{"compound": "Nb5Mo4Ir", "space_group": "P4/mmm", "method": "DFT-r2SCAN", "L*": 82, "a*": 2, "b*": 5, "C* (CIELAB color)": 5}
{"compound": "orthorhombic V3NiIr2", "space_group": "Cmmm, orthorhombic", "system": "193Ir Mössbauer spectrum", "method": "DFT-r2SCAN", "Ir isomer shift δ (vs. Ir metal) [mm/s]": 1.58}
{"compound": "triclinic CoNb3(PO4)6", "space_group": "P1, triclinic", "method": "r2SCAN+U", "convex hull distance ΔE_hull [meV atom⁻¹]": 0.0, "volumetric mass density [g cm⁻³]": 3.16}
{"compound": "trigonal Pt3Se4Te2", "space_group": "P3m1, trigonal", "system": "-0.8% uniaxial strain along [11-20]", "method": "r2SCAN+D3(BJ)", "lattice parameter a [Å]": 3.849, "cell parameter along the c axis [Å]": 15.44, "volumetric mass density [g cm⁻³]": 9.743, "mean nearest-neighbour distance [Å]": 2.569, "shortest bond length from Se to its first coordination sphere [Å]": 2.536, "maximum first-shell Se–neighbour separation r_max [Å]": 2.569}
{"compound": "tetragonal Fe2Pt5Ni2Si", "space_group": "P4/mmm, tetragonal", "method": "PET-OMat-S (machine-learned potential)", "formation energy from the elements [eV/atom]": -0.20}
{"compound": "rhombohedral Se", "space_group": "R-3, rhombohedral", "system": "at 8 GPa", "method": "vdW-DF3-opt2", "lowest optical-branch frequency at the BZ center (negative for an imaginary mode) [cm-1]": 102.8}
{"compound": "C24H20BNa", "space_group": "I-42m", "method": "r2SCAN+rVV10", "formation energy from the elements [eV/atom]": -0.02}
{"compound": "monoclinic C40H32N2O2", "space_group": "C2, monoclinic", "method": "r2SCAN+rVV10", "a-axis hole effective mass [m_e]": 48}
{"compound": "hexagonal CsKPdGe2", "space_group": "P-6m2, hexagonal", "system": "+2% biaxial strain in the (10-10) plane", "method": "B3LYP", "total energy per atom referenced to zero strain [meV atom⁻¹]": 6.976, "mean in-plane stress (negative in compression) [GPa]": 1.168}
{"compound": "tetragonal Mg3Rh4Ge", "space_group": "P4/mmm, tetragonal", "method": "DFT-r2SCAN", "Im ε_inter at ħω = 3 eV": 10, "Im ε_inter at ħω = 5 eV": 7.2}
{"compound": "amorphous Nb2O5", "system": "interstitial O, mean over sites", "method": "DFT-HSE06", "remark": "this method failed its lab check; a learned potential made the glass", "(+/0) thermodynamic transition level above the valence band edge [eV]": 1.71, "(+/0) thermodynamic transition level below the conduction band edge [eV]": 2.60, "(0/-) thermodynamic transition level above the valence band edge [eV]": 2.65, "(0/-) thermodynamic transition level below the conduction band edge [eV]": 1.66, "(-/2-) thermodynamic transition level above the valence band edge [eV]": 1.39, "(-/2-) thermodynamic transition level below the conduction band edge [eV]": 2.92}
{"compound": "monoclinic Sr3InP", "space_group": "C2/m, monoclinic", "method": "r2SCAN+rVV10", "Im ε_inter at ħω = 3 eV": 7.9, "Im ε_inter at ħω = 5 eV": 3.5}
{"compound": "tetragonal Ba2Ag2NiO2Se2", "space_group": "I4/mmm, tetragonal", "method": "DFT-r2SCAN", "remark": "has imaginary modes; without LO-TO splitting", "highest phonon wavenumber at q = 0 (without LO–TO splitting) [cm-1]": 359}
{"compound": "rhombohedral Zn3Ga2O6", "space_group": "R3m, rhombohedral", "method": "DFT-r2SCAN", "formation energy from the elements [eV/atom]": -1.80}
{"compound": "triclinic CuZnGe3P5", "space_group": "P1, triclinic", "system": "temperature: 300", "method": "r2SCAN+rVV10", "LTC in the direction of easiest heat flow at room temperature from the phonon Boltzmann equation at the r2SCAN level [W/m-K]": 36.90, "Tr(κ_L)/3 of the isotopically pure material at room temperature (BTE, r2SCAN functional) [W/m-K]": 38.56, "r2SCAN BTE 4ph share of heat-carrying phonon scattering at room temperature [%]": 8.6, "phonon MFP at 50% of cumulative κ_L at room temperature from the Boltzmann transport equation with r2SCAN [nm]": 351.3, "a-axis lattice thermal conductivity at room temperature (r2SCAN, phonon BTE) [W/m-K]": 35.30, "component of the lattice thermal conductivity tensor along b at room temperature (DFT-r2SCAN, BTE) [W/m-K]": 35.34}
{"compound": "orthorhombic Ba2CoF6", "space_group": "Cmce, orthorhombic", "method": "r2SCAN+U", "shear modulus [GPa]": 23.1, "elastic modulus [GPa]": 62.1, "Poisson ratio": 0.35, "volumetric mass density [g cm⁻³]": 4.92, "hydrostatic bulk modulus [GPa]": 67.3, "universal elastic anisotropy index": 2.0}